Within HSE06, monoclinic Na21CaZr12O37N (Cm, no. 8) is found to have a calculated E_gap of 4.09 eV.